formula & symmetry & theory & bulk modulus B [GPa] \\
\hline
YScRh4Ga2 & P4/mmm & r2SCAN & 165 \\